Calculated properties

Task: estimate the r2SCAN+rVV10 result for Rb2NpPu2S6 (C2/m).
Answer: volume of the conventional unit cell (22 atoms) 667.7 Å³

Q: What does DFT-PBEsol give for Ag2PbS3 (Cmc21)?
A: The unit cell volume is 589.1 Å³ and the number of atoms in the cell is 24.

Task: estimate the MS0 result for AuIn (P63/mmc).
Answer: unit-cell volume (4 atoms) 86.89 Å³

Q: What does TM give for Ta2NbVO10 (P-4m2)?
A: The cell volume (14 atoms) is 192.1 Å³.

Task: estimate the r2SCAN+rVV10 result for Ag3PuBr8 (R-3m).
Answer: unit-cell volume (hexagonal axes, Z = 3) 1038 Å³ and volume per atom 28.83 Å³

Q: What does DFT-r2SCAN give for TaGe (Immm)?
A: The cell volume is 138.9 Å³ and the number of atoms in the cell is 8.

Q: What does DFT-r2SCAN give for CsCl-type AuY?
A: The unit cell volume (2 atoms) is 46.07 Å³ and the volume per atom is 23.03 Å³.

Task: estimate the BEEF-vdW result for LaTe3 (Cmcm).
Answer: cell volume V (Z = 4) 541.4 Å³ and volume per atom 33.84 Å³